r²SCAN+rVV10 run on H2Si2O3 (P321) finished: calculated density = 1.76 g/cc, E_hull (compound itself excluded from the hull) = 43 meV per atom, cohesive energy Ec = 5.19 eV/atom; vs experiment: H2Si2O3 (R-3): density = 1.88 g/cm³ (293 K)
r2SCAN run on CaPt5 (P6/mmm) finished: ΔEf = -0.6 eV/atom
r²SCAN+rVV10 run on (100)-oriented Ba3SbO surface (Pm-3m) finished: surface energy = 0.5 J m-2
LDA run on (001)-oriented potassium fluoride surface (Fm-3m), 5.3 Å thick finished: surface EA = 1.0 eV
r²SCAN+rVV10 run on Rb3Ag3As2 (R-3m) finished: calculated density = 5.20 g/cc, cohesive energy Ec = 2.68 eV/atom
r²SCAN+rVV10 run on Na2Ti2TeO8 (C2/m) finished: G-modulus = 29 GPa, modulus of elasticity = 78 GPa
r²SCAN+rVV10 run on KLiCdTe2 (P3m1) finished: net magnetization = 0.0 μB/atom
PBEsol run on In2GaAlO6 (R-3), (11-20) surface, 10.5 Å film finished: mean nearest-neighbour distance = 1.931 Å, slab thickness d between the centres of the outermost atoms = 9.806 Å, minimum atomic pair distance r_min = 1.808 Å
r²SCANh run on ordered BaZr0.5Ti0.5O3 (Amm2) finished: net magnetization = 0.0 μB/atom
r2SCAN run on LiTlO2 (R-3m) finished: calculated density = 8.49 g/cc, cohesive energy Ec = 3.57 eV/atom
r2SCAN run on CaAlTaO5 (C2/c) finished: calculated minimum direct band gap = 4.57 eV
PBE0@PBE run on Al3PSb2 (I-4m2) finished: calculated Eg = 2.1 eV
mBJ run on HfSi5N8 (R-3m), cell parameters taken from GeSi5N8 finished: calculated Eg = 3.1 eV
r2SCAN run on Cu3PS4 (I-42m) finished: bulk elastic modulus = 89 GPa
PBE run on K2CrS2 (Ibam) finished: net magnetization = 0.0 μB/atom
r2SCAN run on U2SiAs (C2/m) finished: largest site-resolved magnetic moment = 2.44 μB, μ0M = 0.00 T, absolute spin polarisation at the Fermi level = 0.0 %, energy of the lowest non-ferromagnetic order relative to the ferromagnetic state = -28.5 meV per magnetic atom
DD-r²SCANH with spin-orbit coupling run on Ca2IClF2 (P4mm) finished: calculated Eg = 6.4 eV
r2SCAN run on RbCu2VS4 (Ama2) finished: net magnetization = 0.0 μB/atom
r2SCAN run on magnesium metagermanate (R32) finished: optical dielectric constant calculated with r2SCAN = 3.53
r²SCANh run on barium nitride hydride (R-3m) finished: net magnetization = 0.0 μB/atom
WC run on strontium disilicide (P-3m1) finished: softest optical mode frequency at q = 0 (negative if unstable) = 155.0 cm-1
PBEsol run on KCdBi (P4/nmm), cell parameters taken from KCdSb finished: mean nearest-neighbour distance = 3.169 Å, average of the 4 shortest interatomic distances from the Bi site = 2.998 Å
r²SCAN+rVV10 run on Sr4H4I3Cl (Pmm2) finished: G-modulus = 18.3 GPa, modulus of elasticity = 45.4 GPa
r²SCAN+rVV10 run on KNa3InBr5 (I4mm) finished: ΔEf = -1.6 eV/atom
LDA run on tetragonal barium peroxide finished: bulk elastic modulus = 91 GPa; vs experiment: bulk modulus = 105 GPa
PBE run on Dy3Co3As4 (I-43d) finished: a-axis length = 9.028 Å
r2SCAN run on B2 rhodium aluminide (Pm-3m), [111] axis strained uniaxially by -1% finished: ab-plane ρ × λ = 17.08 10⁻¹⁶ Ω m², ρ0 × λ (∥ c) = 17.54 10⁻¹⁶ Ω m², energy relative to the unstrained structure = 1.332 meV per atom, applied uniaxial stress (σ > 0 for tension) = -3.255 GPa
PBEsol run on molybdenum (Im-3m), sheared by +3% between the [110] and [001] axes finished: mean nearest-neighbour distance = 2.671 Å, shortest Mo–X distance (X in the first shell) = 2.671 Å, maximum distance from Mo to its first-shell neighbors = 2.748 Å
r2SCAN run on Pt8Si3 (I4/mmm) finished: calculated density = 15.64 g/cc, cohesive energy Ec = 6.05 eV/atom, DOS at the Fermi level = 0.32 per eV per atom
PBEsol run on face-centered cubic aluminum, +0.8% equibiaxial strain in (111) finished: bulk resistivity at room temperature = 2 μΩ·cm; vs experiment: unstrained Al (fcc, Fm-3m): resistivity = 2.7 μΩ cm (298 K)
r2SCAN run on Rb2BeTiO4 (F-43m) finished: ΔEf = -2.7 eV/atom
r2SCAN run on potassium metathioborate (R-3c) finished: net magnetization = 0.0 μB/atom